Computed values

Fr3InP2 [Ibam] by r2SCAN+rVV10 => cell volume V 941.8 Å³, number of atoms in the cell 24, volume per atom 39.24 Å³
Sn2Li4Se3STe2 [P1, no. 1] by HSE06 => unit-cell volume 327.1 Å³, number of formula units Z 1, volume per atom 27.26 Å³
B2Al8P2SbAs7 [Pm] by MACE-MPA-0 (machine-learned potential) => volume of the unit cell 431.7 Å³, number of atoms in the cell 20
Ni2ZnO4 [I41/a, no. 88] by r²SCAN => unit-cell volume (28 atoms) 274.1 Å³